Calculated properties

Compound	Symmetry	Theory	Result
CsCu₃SSe	Cm	DFT-PBEsol	conventional cell volume 330.1 Å³; number of atoms in the cell 12
body-centered cubic platinum	-	DFT-PBEsol	conventional cell volume (2 atoms) 30.40 Å³
Co₄HfZrGe₄	Cmmm	DFT-PBEsol	conventional cell volume 283.5 Å³; number of formula units Z 2
ZnGaPS	R3m	optB86b-vdW	conventional cell volume (hexagonal axes, Z = 3) 242.3 Å³
InAlO₃	C2/m	MACE-MPA-0 (machine-learned potential)	conventional cell volume (20 atoms) 224.9 Å³
RbCN	Pmmn	DFT (LDA)	conventional cell volume (6 atoms) 141.4 Å³
CuGaGe₂As₄	I-4	DFT-r2SCAN	conventional cell volume 354.6 Å³; number of atoms in the cell 16
SrCu₂GeS₄	I-42m	r²SCAN+rVV10	conventional cell volume 319.8 Å³; number of atoms in the cell 16; volume per atom 19.99 Å³